When Ca6Si2NH (P21/c) is calculated with r2SCAN shifted to the HSE06 gap, the theoretical absorption edge offset above Eg is 0.04 eV, the direct absorption edge (α = 10 μm⁻¹) is 1.67 eV, the coefficient of direct absorption for 589 nm light is 24 per μm and the ideal solar cell efficiency for a 0.5 μm thick absorber with direct absorption only is 32.5 %.
We ran r2SCAN+U shifted to the HSE06 gap on RaNi4O8 (R-3m) and found that its theoretical absorption edge offset above Eg is 0.31 eV, its direct absorption edge (α = 10 μm⁻¹) is 2.63 eV, its coefficient of direct absorption for 589 nm light is 1.6 per μm and its ideal solar cell efficiency for a 0.5 μm thick absorber with direct absorption only is 19.7 %.
When Na3Pb2NbS6 (C2/m) is calculated with r2SCAN shifted to the HSE06 gap, the theoretical absorption edge offset above Eg is 0.10 eV, the direct absorption edge (α = 10 μm⁻¹) is 1.36 eV and the ideal solar cell efficiency for a 0.5 μm thick absorber with direct absorption only is 30.0 %.
We ran r2SCAN+rVV10 shifted to the HSE06 gap on Ge3AsP2 (C2/m) and found that its theoretical absorption edge offset above Eg is 0.46 eV, its direct absorption edge (α = 10 μm⁻¹) is 2.39 eV, its coefficient of direct absorption for 589 nm light is 7.5 per μm and its ideal solar cell efficiency for a 0.5 μm thick absorber with direct absorption only is 22.0 %.